At the vdW-DF-cx level, monoclinic NbSe$_2$F$_2$ (C2/m) shows a total spin moment of 0.00 μB per formula unit.
At the PBEsol level, orthorhombic MnPC (Pmm2) (remark: another spin order may be lower) shows a net magnetic moment of 2.83 μB per formula unit.
According to r2SCAN+rVV10, triclinic InPO$_4$·H$_2$O (P$\bar{1}$) has a magnetic moment of 0.00 μB/formula unit.
At the PBEsol level, tetragonal indium phosphide (P4$_2$/mnm) shows a magnetic moment per formula unit of 0.00 μB.
According to HSEsol, tetragonal ZnAl$_2$P$_4$H$_4$ (I$\bar{4}$) has a net moment per formula unit of 0.00 μB.
According to r2SCAN, monoclinic nickel niobium silicide Ni$_2$NbSi (Cm) has a magnetic moment of 0.00 μB/formula unit.
At the PBEsol level, orthorhombic Fe-Pt-Ni compound Fe$_2$PtNi (Cmmm) (remark: another spin order may be lower) shows a total spin moment of 6.59 μB/formula unit.
According to PBEsol, lacunar spinel Mo$_4$GaSe$_8$ (remark: another spin order may be lower) has a net moment per formula unit of 0.82 μB.
According to r2SCAN, PtIn2 (Fm-3m) has a magnetic moment of 0.00 μB per formula unit.
At the r2SCAN level, monoclinic strontium iridium oxide SrIr$_3$O$_6$ (C2/m) (remark: the magnetic order is undecided) shows a net magnetic moment of 1.0 μB/formula unit.
At the r2SCAN+rVV10 level, HgBeSe2 (P-4m2) shows a total moment μ$_{tot}$ of 0.00 μB per formula unit.
At the HSE06+D3 level, orthorhombic PtAsS (Pbcn) shows a total magnetic moment per formula unit of 0.00 μB.
At the PBE+U level, Ba2MnFeF8 (P21/m) (remark: another spin order may be lower) shows a total magnetic moment of 1.00 μB per formula unit.
At the r2SCAN+U level, tetragonal SrLaFeReO$_6$ (P4/mmm) shows a total magnetic moment of 0.00 μB per formula unit.
According to r2SCAN, SrLaIn2As3 (P3m1) has a net moment of 0.00 μB/formula unit.
According to r2SCAN, rhombohedral indium zirconium selenide InZrSe$_3$ (R$\bar{3}$) has a total moment μ$_{tot}$ of 0.00 μB per formula unit.
At the r2SCAN+rVV10 level, cubic Cs$_4$GeTe$_4$ (P$\bar{4}$3n) shows a net magnetic moment of 0.00 μB/formula unit.
At the LDA level, Sr2CoWO6 (I4/m) (remark: another spin order may be lower) shows a total spin moment of 3.0 μB/formula unit.
According to r2SCAN, Sr2Sb2O7 (Imma) has a magnetic moment per formula unit of 0.00 μB.
According to PBE, ZrMn$_2$ Laves phase (remark: other calculations of this phase find no net moment) has a net magnetic moment of 1.15 μB/formula unit.
According to r2SCAN, MnTh2N4 (I4/mmm) has a magnetic moment of 0.00 μB/formula unit.
According to PBEsol+U, tetragonal rubidium potassium manganese fluoride RbKMn$_2$F$_6$ (I$\bar{4}$2m) (remark: not the ground state) has a magnetic moment of 10.0 μB per formula unit.
At the r2SCAN level, Rh8P3 (Pm-3m) shows a net magnetic moment of 0.00 μB per formula unit.
At the r2SCAN level, rhombohedral lead sesquioxide (R$\bar{3}$) shows a net moment per formula unit of 0.00 μB.
At the HSEsol level, rutile CrO2 (P42/mnm) shows a total spin moment of 2.00 μB/formula unit.
At the r2SCAN+rVV10 level, Ca2SnI6 (P-3m1) shows a total magnetic moment of 0.00 μB per formula unit.
According to r2SCAN+rVV10, orthorhombic Hg$_6$B$_8$O$_{15}$ (Cmcm) has a magnetic moment of 0.00 μB/formula unit.
According to r2SCAN+rVV10, rhombohedral lithium magnesium telluride Li$_4$MgTe$_3$ (R$\bar{3}$m) has a magnetic moment per formula unit of 0.00 μB.
At the TPSS level, tetragonal cobalt platinum nickel silicide CoPt$_3$Ni$_2$Si$_3$ (I$\bar{4}$m2) (remark: another spin order may be lower) shows a total magnetic moment per formula unit of 0.64 μ_B.
At the r2SCAN level, ScCo2RhC (P4/mmm) shows a magnetic moment per formula unit of 0.00 μB.
At the r2SCAN level, monoclinic NiAsP (P2$_1$) shows a net magnetic moment of 0.00 μB/formula unit.
According to r2SCAN, tetragonal potassium oxide (I4$_1$/amd) has a magnetic moment of 0.00 μB/formula unit.